Simulation summary

vdW-DF-C09 predicts that orthorhombic In4PtIrBa2 (space group Amm2) (+2% axial strain in the [010] direction) has a DOS near E_F (about ±0.2 eV) of 0.415 states/eV per atom.

r2SCAN gives tetragonal Al5Ag38Ta8Sc29 (space group I-42m) a crystallographic density D_x of 7.63 g/cc, an energy relative to competing phases of 55 meV atom⁻¹, an E_coh of 4.08 eV/atom and a density of states at the Fermi level of 0.63 per eV per atom.

r2SCAN gives the (110) surface of Mn5Ga2B2 (space group Cmce) (ending in Mn over Mn and B) a work function φ of 4.0 eV.

HSE06 gives monoclinic CrRaN3 (space group P21/m) a calculated electronic band gap of 0.0 eV.

r2SCAN predicts that tetragonal AlWCo2 (space group P4/mmm) (remark: The state that began with all its spins parallel has lost its moments, and lies 62 meV per spin above this order in r2SCAN, which is far less than parallel spins do in the model. So its spins don't follow the model, and none of these values can be relied on) has an average on-site plus induced spin moment μ_s per Co of 1 Bohr magnetons.

r2SCAN+U gives triclinic Cr3CoY4O12 (space group P-1) a ratio of bulk to shear moduli (K/G) of 1.95, a P-wave velocity V_P of 7.66 km s⁻¹, a speed of sound (transverse waves) of 4.23 km s⁻¹, a mean sound speed of 4.71 km s⁻¹, a θ_Debye of 635 K and a minimum lattice thermal conductivity of 1.8 W m⁻¹ K⁻¹.

B1WC predicts that tetragonal ZnAu2SiTe4 (space group I-4) has a calculated electronic band gap of 0.7 eV.

r2SCAN+rVV10 gives rhombohedral Pt3MgO8 (space group R-3m) a V/N of 12 Å^3/atom.

r2SCAN+rVV10 predicts that rhombohedral Sc3Te4 (space group R3m) has a crystallographic density D_x of 5.33 g/cc, an energy relative to competing phases of 84 meV atom⁻¹, an E_coh of 4.61 eV/atom and a density of states at the Fermi level of 0.34 per eV per atom.

HSE06 predicts that a substitutional N impurity at the O site (N_O) in orthorhombic calcium orthostannate (space group Pbam) (4g site at (0.23, 0.05, 0)) has a zero-phonon line energy E_ZPL for capture of a hole by the defect with charge -1 of 2.52 eV, a Franck-Condon shift d_FC for capture of a hole by a center of charge -1 of 1.14 eV, an avg. phonon energy (h⁺ capture at q = -1) of 54 meV, a lower bound on the Huang–Rhys factor S for hole capture in charge state -1 of 21.3, a classical hole capture barrier from the configuration coordinate diagram (initial charge -1) of 0.42 eV and a PL band maximum ħω_max for radiative capture of a VBM hole in charge state -1 of 1.38 eV.

r2SCAN with HSE06 band edges predicts that N on O's site in Sr2MgTeO6 (space group C2/m) (site 8j at 0.02 0.26 0.28) has a transition level ε(+/0) measured from the VBM of 1.38 eV, a donor ionization energy (+/0) of 3.20 eV, an acceptor ionization energy (0/-) of 2.37 eV and a transition level ε(0/-) measured down from the CBM of 2.22 eV.

PBEsol gives monoclinic AgNaAsCl6 (space group C2) (remark: doubtful: the average over energy may be far from the value at the Fermi level itself, and can even change the other way) a DOS near E_F (about ±0.2 eV) of 0.559 states/eV per atom.

HSE06+BSE predicts that orthorhombic TaCs3O2S2 (space group Imm2) has an E_b (lowest direct exciton) of 1.370 eV, an E_opt (first bright exciton) of 2.872 eV and a refractive index n at 589 nm with electron-hole interaction of 1.908.

PET-OMat-S (machine-learned potential) gives rhombohedral Al8PAs6Sb (space group R3m) an elastic constant C44 of 33.86 GPa, a Poisson's ratio (Voigt–Reuss–Hill average) of 0.255, an empirically estimated Vickers hardness of 5.749 GPa, a v_L (polycrystal) of 5.719 km s⁻¹, a polycrystalline transverse sound velocity of 3.278 km s⁻¹ and an elastic Debye temperature θ_D of 376.0 K.

r2SCAN gives orthorhombic Au4Cs4Se2TeS (space group Imm2) an electron effective mass m* of 0.41 m_0.

r2SCAN predicts that LaAuAl4 (space group Cmcm) has an elastic stiffness constant C44 of 51.8 GPa, an elastic stiffness constant C55 of 69.2 GPa and an elastic stiffness constant C66 of 47.3 GPa.

optB88-vdW gives a substitutional Se impurity at the As site (Se_As) (next to 1 As and 5 In) in orthorhombic ordered In0.5Ga0.5As (space group Amm2) (1/24 substitution) a DOS near E_F (about ±0.4 eV) of 0.342 states/eV per atom.

r2SCAN + SOC gives conduction-band electrons in tetragonal ordered Ba0.8Sr0.2F2 (space group I4/m) a Seebeck coefficient at 300 K and a carrier concentration of 1e+18 cm⁻³ of -409 uV/K, a Seebeck coefficient at 300 K and a carrier concentration of 1e+19 cm⁻³ of -218 uV/K, a Seebeck coefficient at 300 K and a carrier concentration of 1e+20 cm⁻³ of -72 uV/K and a Seebeck coefficient at 300 K and a carrier concentration of 1e+21 cm⁻³ of -27 uV/K.

r2SCAN predicts that hexagonal Mn2Ge (space group P63/mmc) has a crystallographic density D_x of 7.01 g/cc, an energy relative to competing phases of 29 meV atom⁻¹, an E_coh of 3.60 eV/atom and a density of states at the Fermi level of 0.41 per eV per atom.

r2SCAN with HSE06's shift gives Se-Si glass (39 at.% Si, balance Se) (remark: a learned potential made the glass; this method failed a lab check: Tauc gap, between like materials) a calculated Tauc optical gap of 2.552 eV.

PBEsol predicts that rhombohedral ZnCd2BeTe4 (space group R3m) has a formation energy of -0.3 eV/atom.

r2SCAN gives Fe-B-P glass (29 at.% B and 6 at.% P, balance Fe) (remark: a learned potential made the glass) a harmonic lattice specific heat C_V at 100 K of 0.229 J g⁻¹ K⁻¹, a harmonic lattice specific heat C_V at 150 K of 0.340 J g⁻¹ K⁻¹, a harmonic lattice specific heat C_V at 200 K of 0.413 J g⁻¹ K⁻¹, a harmonic lattice specific heat C_V at 250 K of 0.462 J g⁻¹ K⁻¹, a harmonic lattice specific heat C_V at 300 K of 0.495 J g⁻¹ K⁻¹ and a harmonic lattice specific heat C_V at 400 K of 0.536 J g⁻¹ K⁻¹.

r2SCAN+U gives monoclinic InFeZnO4 (space group P21/c) a V/N of 12 Å^3/atom.

r2SCAN gives tetragonal Ni4MgLa2As3 (space group P-4m2) a Drude plasma frequency of 3.28 eV, an RMS Fermi velocity of 3.35 ×10⁵ m/s, an interconnect figure of merit ρλ of 17.2 ×10⁻¹⁶ Ω m², a smallest intraband plasma frequency of 2.78 eV, a plasma frequency along the direction where it is highest of 3.51 eV and a ρ_0λ along the best axis of 14.8 ×10⁻¹⁶ Ω m².

r2SCAN predicts that tetragonal Pd5GeP (space group P4/mmm) has an electric field gradient V_zz at Ge of 1.61 ×10²¹ V/m², an electric field gradient asymmetry η at the germanium nucleus of 0.00, a magnitude of C_Q(Ge) of 7.65 MHz, a highest Ge NQR frequency of 1.27 MHz, an electric field gradient V_zz at P of 0.39 ×10²¹ V/m² and an electric field gradient asymmetry η at the phosphorus nucleus of 0.00.

r2SCAN gives orthorhombic Ru5MnTi6 (space group Immm) a colour parameter L* of 83, a CIE 1976 a* coordinate of -3, a color parameter b* of 1 and a C*_ab of 3.

r2SCAN + SOC gives valence-band holes in monoclinic TeSe2 (space group P21) (remark: The undoped crystal's own electrons and holes change the coefficient by 10 μV/K or more up to 10¹⁸ per cm³ at 900 K, and the second set's often at heavier doping and lower temperature too. Those values hang on the gap, and on giving electrons and holes the same relaxation time. r2SCAN usually makes a gap too narrow. HSE06 gives these bands a gap of 1.25 eV) a (PF/τ)_max (300 K) of 12 ×10¹⁰ W/(m K² s), a (PF/τ)_max (600 K) of 31 ×10¹⁰ W/(m K² s) and a (PF/τ)_max (900 K) of 47 ×10¹⁰ W/(m K² s).

HSE06 predicts that a H interstitial (H_i) in orthorhombic Li6NBr3 (space group Ibca) has a transition level ε(+/-) measured from the VBM of 2.55 eV and a transition level ε(+/-) measured down from the CBM of 0.93 eV.

HSE06 gives tetragonal ordered AlSb0.5P0.5(101) (space group I-42d) (top layer a half-occupied layer of Al, then Sb, from the bulk band edges) a VBM depth below vacuum of 5.5 eV.

r2SCAN+D3(BJ) predicts that monoclinic potassium tetratitanate (space group C2/m) (under 8 GPa) (remark: doubtful) has an electron effective mass m* of 2.47 m_0.

r2SCAN+rVV10 predicts that trigonal ordered CdTe0.2Se0.8(10-10) (space group P3m1) (top layer Cd5Te2Se3, then Cd5Se5, from the bulk band edges) has a surface electron affinity (EA) of 5.0 eV.

r2SCAN+U predicts that orthorhombic NiMoO9P2 (space group Pnma) has a V/N of 13 Å^3/atom.